[r2SCAN] cubic LiTiPtGa (P-43m): ρ_calc = 9.150 g cm⁻³, average distance from each atom to its closest neighbor = 2.602 Å, a = 6.145 Å
[HSE06 with spin–orbit coupling] InAs0.875Sb0.125/In0.1875Al0.8125As0.3125Sb0.6875 on a (001) GaSb substrate: CBM of the second layer relative to the first layer = 1.304 eV, VBM of the first layer relative to the second layer = 0.003 eV, computed band gap of the first layer = 0.135 eV, computed band gap of the second layer = 1.442 eV
[r2SCAN+rVV10] AuInZrTe3 (Cmcm): maximum ρλ over the transport axes = 713 ×10⁻¹⁶ Ω m²
[HSE06] monoclinic BaGa4Se7 (Pc): computed direct gap Eg^dir = 2.61 eV, computed E_gap with SO coupling = 2.53 eV [experiment: band gap 2.64 eV]
[r2SCAN] Nb5AlC2 (P-6m2): mean density of states in a window of roughly ±0.2 eV centred on EF = 0.567 states/eV per atom
[r2SCAN] tetragonal ScNiRuP2 (I-4m2): absolute value of the nuclear quadrupole coupling constant of nickel = 0.527 MHz, highest nuclear quadrupole resonance frequency of nickel = 0.264 MHz, Vzz at the Ru nucleus = -0.44 ×10²¹ V/m², asymmetry parameter of the electric field gradient at Ru = 0.00, absolute value of the nuclear quadrupole coupling constant of ruthenium = 4.92 MHz, highest nuclear quadrupole resonance frequency of ruthenium = 1.48 MHz
[PBEsol] In2B2AsP3 (Pm): lowest ω_opt(Γ) (< 0 if imaginary) = 35.65 cm^-1
[r2SCAN+rVV10] triclinic C17H17ClN2O3 (P-1): shortest H–N distance = 1.01 Å, shortest C–H distance = 1.08 Å, shortest C–N distance = 1.16 Å, shortest C–O distance = 1.22 Å, C–C nearest-neighbor distance = 1.34 Å, shortest C–Cl distance = 1.81 Å